r²SCAN run on TaSr2Na3O6 (No. 12), absolute temperature 600 K finished: size of cubic forces relative to harmonic forces in per cent for classical thermal motion = 26, 100 × τ_4ph⁻¹/τ_total⁻¹ for heat-carrying modes = 17, off-diagonal contribution to lattice thermal conductivity in percent = 20
r²SCAN+rVV10 run on Ca2Ba2Sb2F (No. 139) finished: reflectivity for light of wavelength 450 nm = 31 %, reflectivity for light of wavelength 550 nm = 31 %, reflectivity for light of wavelength 633 nm = 27 %, reflectivity for light of wavelength 650 nm = 27 %
PET-MAD-S 1.6 (machine-learned potential) run on HfLi2RbCsSe4 (No. 3) finished: average volume per atom = 30.8 Å^3/atom
r²SCAN run on AlAgSc (No. 187) finished: L* value = 77, CIELAB a* = 4, CIELAB b* (+ yellow, − blue) = 7, chroma (C*ab) = 8
r²SCAN run on ZnPd3La2P4 (No. 115) finished: λ_dip (reflectance) = 660 nm, minimum reflectance of the dip = 41 %
r²SCAN+rVV10 run on SnN2S2 (No. 12) finished: lattice vibrational free energy at 50 K = 57 meV atom⁻¹, lattice vibrational free energy at 100 K = 52 meV atom⁻¹, lattice vibrational free energy at 200 K = 30 meV atom⁻¹, lattice vibrational free energy at 600 K = -138 meV atom⁻¹, lattice vibrational free energy at 1000 K = -376 meV atom⁻¹
r²SCAN+rVV10 run on TaMnS4 (No. 31) finished: closest Mn–S contact distance = 2.33 Å, closest Ta–S contact distance = 2.46 Å
r²SCAN run on AlInAg6Ba2 (No. 12) finished: barium electric field gradient (Vzz) = 4.94 ×10²¹ V/m², asymmetry parameter of the electric field gradient at Ba = 0.47, magnitude of e²qQ/h at the Ba site = 28.2 MHz, highest Ba NQR frequency = 14.6 MHz, indium electric field gradient (Vzz) = 8.37 ×10²¹ V/m², asymmetry parameter of the electric field gradient at In = 0.03
r²SCAN run on Ni2AuZn4 (I4/mmm) (remark: elastically unstable) finished: mass density = 9.56 g/cm³
GGA-PBEsol run on InSc2YN4 (No. 119), biaxial ε∥ = -1.6%, (001) plane finished: calculated E_gap = 0.64 eV
r²SCAN run on ScPrS3 (No. 62) finished: average volume per atom = 22.6 Å^3/atom
r²SCAN+rVV10 run on C24H30Cl2N6Pd (No. 2) finished: E_above_hull = 188 meV atom⁻¹, cohesive energy Ec = 4.71 eV atom⁻¹, mass density = 1.59 g/cm³